Calculated properties

compound, space group, theory, result
ZrO2(110) (Fm-3m) with a Lu2O3(110) (Ia-3) overlayer, -, r²SCAN+rVV10 with HSE06 band edges, E_v(Lu2O3) - E_v(ZrO2) -0.271 eV; E_c(Lu2O3) - E_c(ZrO2) 0.450 eV
rhombohedral Zn3Au4, R-3m, DFT-r2SCAN, DOS at E_F with SOC 0.28 per eV per atom